## Ba6P2I3Cl in C2/m, #12
r2SCAN+rVV10 results
field gradient Vzz (P): 0.64 ×10²¹ V/m²
field gradient's asymmetry (P): 0.02
field gradient Vzz (Cl): 0.33 ×10²¹ V/m²
field gradient's asymmetry (Cl): 0.14
quadrupole coupling size (Cl): 0.643 MHz
highest NQR line (Cl): 0.323 MHz

## VMoP2 in Imm2, #44
r²SCAN results
field gradient Vzz (V): -0.76 ×10²¹ V/m²
field gradient's asymmetry (V): 0.56
quadrupole coupling size (V): 0.955 MHz
highest NQR line (V): 0.198 MHz
field gradient Vzz (Mo): -2.05 ×10²¹ V/m²
field gradient's asymmetry (Mo): 0.85

## InGaIrO6 in P-31c, #163
r²SCAN results
field gradient Vzz (In): -0.82 ×10²¹ V/m²
field gradient's asymmetry (In): 0.72
quadrupole coupling size (In): 15.3 MHz
highest NQR line (In): 2.45 MHz
field gradient Vzz (Ga): 1.72 ×10²¹ V/m²
field gradient's asymmetry (Ga): 0.06

## Sr2AlSi3 in Imm2, #44
r²SCAN results
field gradient Vzz (Al): -0.67 ×10²¹ V/m²
field gradient's asymmetry (Al): 0.01
quadrupole coupling size (Al): 2.37 MHz
highest NQR line (Al): 0.712 MHz

## Gd3(SeO3)4F in P6_3mc, #186
r²SCAN results
field gradient Vzz (Gd): -7.01 ×10²¹ V/m²
field gradient's asymmetry (Gd): 0.67
quadrupole coupling size (Gd): 215 MHz
highest NQR line (Gd): 115 MHz
field gradient Vzz (F): -3.15 ×10²¹ V/m²
field gradient's asymmetry (F): 0.00

## GeI2O6F2 in P21
r2SCAN+rVV10 results
field gradient Vzz (Ge): 2.61 ×10²¹ V/m²
field gradient's asymmetry (Ge): 0.61
quadrupole coupling size (Ge): 12.4 MHz
highest NQR line (Ge): 2.00 MHz

## Rb2AgVSe4 in Fddd, #70
r2SCAN+rVV10 results
field gradient Vzz (V): 1.57 ×10²¹ V/m²
field gradient's asymmetry (V): 0.64
quadrupole coupling size (V): 1.97 MHz
highest NQR line (V): 0.405 MHz
field gradient Vzz (Se): -9.17 ×10²¹ V/m²
field gradient's asymmetry (Se): 0.80

## Bi2GeTe4 in R-3m
r2SCAN+rVV10 results
field gradient Vzz (Bi): 2.17 ×10²¹ V/m²
field gradient's asymmetry (Bi): 0.00
quadrupole coupling size (Bi): 22.1 MHz
highest NQR line (Bi): 3.69 MHz
field gradient Vzz (Ge): 0.49 ×10²¹ V/m²
field gradient's asymmetry (Ge): 0.00